DFT results

Calculations on electrons in AuAlTe2 in Pccm with HSE06+SOC yield a maximum power factor divided by relaxation time at 900 K with a Seebeck coefficient magnitude of at least 100 μV/K of 13 ×10¹⁰ W/(m K² s).

Calculations on a (201̄)-oriented surface of TaOI₂Br in Cm with r²SCAN+rVV10 yield a surface energy γ of 0.12 J m⁻².

Calculations on barium orthotellurate (Ba₃TeO₆) in R3̄ (300 K) with r2SCAN yield a phonon frequency below which 50% of the heat is carried for a grain size of 100 nm of 43 cm^-1 and a phonon frequency below which 90% of the heat is carried for a grain size of 100 nm of 123 cm^-1.

With PET-MAD-S 1.6 (machine-learned potential), we obtain for Ga₅InP₃Sb₃ in P3m1 (-1% (112̄0) biaxial strain) a wavenumber of the lowest-lying optical phonon at the Brillouin zone centre (negative if imaginary) of 27.15 cm^-1.

With r2SCAN, we obtain for IrCr₃ in Pm3̄m a Poisson's ratio (Hill) of 0.334, an aggregate compressional wave velocity VP of 6.190 km/s, a vt (polycrystal) of 3.091 km/s and a Debye temperature (elastic) of 448.3 K. In experiments on IrCr3 (A15, Pm-3n), the Debye temperature is 449 K.

With LDA, we obtain for SiP2O6F2 in P-3 (+1.5% biaxial strain in the (0001) plane, other dimensions held) (remark: doubtful) an orientationally averaged effective hole mass (harmonic average) of 2.658 mₑ.

With r2SCAN, we obtain for Hf₂ScN₂ in Immm a reflectivity for light of wavelength 450 nm of 46 %, a reflectivity for light of wavelength 550 nm of 41 %, a reflectivity for light of wavelength 633 nm of 40 % and a reflectivity for light of wavelength 650 nm of 40 %.

Calculations on Zn₅Cu₆Mg in Cmmm with r2SCAN yield a fraction of daylight transmitted by a 10-nm-thick film of 64 %, a spectral width of the indefinite-permittivity range of 0.00 eV and a mean imaginary dielectric constant ε₂ due to interband transitions at wavelengths of 800 to 2500 nm of 22.

With r²SCAN+rVV10, we obtain for Te in R-3 (remark: without LO-TO splitting) a highest Γ-point phonon frequency of 131 cm^-1. In the lab, Te (phase not stated) shows a highest zone-centre phonon of 142 cm⁻¹ (single crystal, 300 K, transverse mode, E perpendicular to c, infrared reflectivity oscillator fit).

With r²SCAN+SOC, we obtain for Ag₂As₃ in C2/m (remark: The undoped crystal's own electrons and holes change the coefficient by 10 μV/K or more up to 10¹⁹ per cm³ at 600 K and up to 10²⁰ at 900 K, and the second set's often at heavier doping and lower temperature too. Those values, of which some even have their sign reversed, hang on the gap, and on giving electrons and holes the same relaxation time. r2SCAN usually makes a gap too narrow. HSE06 gives these bands a gap of 0.75 eV) a thermoelectric power of the undoped crystal along its lowest-resistivity direction at 300 K of -254 μV/K, a thermoelectric power of the undoped crystal along its lowest-resistivity direction at 600 K of -165 μV/K, a thermoelectric power of the undoped crystal along its lowest-resistivity direction at 900 K of -144 μV/K, a zero-doping Seebeck coefficient at 300 K in the second most conductive principal direction of -579 μV/K, a zero-doping Seebeck coefficient at 600 K in the second most conductive principal direction of -305 μV/K and a zero-doping Seebeck coefficient at 900 K in the second most conductive principal direction of -203 μV/K.

Calculations on ZnMnHf₂ in P4/mmm with r2SCAN yield an ε2 at 3 eV excluding the intraband (Drude) term of 15 and an ε2 at 5 eV excluding the intraband (Drude) term of 9.4.

With r²SCAN+U and HSE06, we obtain for huntite-type yttrium chromium borate (remark: signs depend on the cell's orientation) a piezoelectric matrix element e11 (stress-charge form) of 0.64 C/m2 and a piezoelectric matrix element e14 (stress-charge form) of -0.34 C/m2.

With r2SCAN, we obtain for a (101̄0)-oriented surface of Bi₂CoZr₆ in P6̄2m (spin polarization neglected) a work function φ of 3.89 eV.

Calculations on Mn₃Li₂O₇ in P1̄ with r2SCAN yield a magnetic moment per atom of 0.00 μ_B/atom.

With r2SCAN, we obtain for V₂Hf₂C₃ in C2/m a shear modulus of 152 GPa and a Young's modulus of elasticity of 370 GPa.

With r2SCAN, we obtain for thulium digermanate (Tm₂Ge₂O₇) in P4₁2₁2 an electric field gradient Vzz at Ge of -8.36 ×10²¹ V/m², a η of the EFG at Ge of 0.46, a magnitude of e²qQ/h at the Ge site of 39.6 MHz and a highest NQR transition frequency for Ge of 6.49 MHz.

With PET-MAD-S 1.6 (machine-learned potential), we obtain for a (010)-oriented surface of ordered In₀.₆Al₀.₄P in Cm (4.0-Å-thick slab) a surface energy γ of 0.67 J m⁻².

With SG4, we obtain for AcLaTl2S4 in P2/m a formation energy from the elements of -1.42 eV per atom.

With r²SCAN+rVV10, we obtain for C₁₅H₉NO₆ in P2₁/m a nearest-neighbour H–O distance of 0.98 Å, a nearest-neighbour C–H distance of 1.07 Å, a nearest-neighbour C–O distance of 1.21 Å, a nearest-neighbour O–N distance of 1.23 Å and a minimum C–C interatomic distance of 1.35 Å.

With r2SCAN, we obtain for Fe₂La₅ in C2/c a fractional change in magnetic moment per fractional change in volume of 2.18 and a bulk modulus (K) of 29.5 GPa.

Calculations on CrPaOsO6 in P-31c with HSE06 yield a computed band gap of 1.28 eV.

Calculations on In₃Ag₂ in C2/m with MACE-MPA-0 (machine-learned potential) (remark: without LO-TO splitting) yield a highest Γ-point phonon frequency of 120 cm^-1.

With HSE06+SOC, we obtain for electrons in ordered MgTe₀.₂₅Se₀.₇₅ in R3m a thermopower S with 1e+18 carriers/cm³ at 900 K of -438 μV/K, a thermopower S with 1e+19 carriers/cm³ at 900 K of -246 μV/K and a thermopower S with 1e+20 carriers/cm³ at 900 K of -94 μV/K.

With r2SCAN, we obtain for Cd₂K₂F₇ in Cmmm a m(Cd) of 0.07 μB.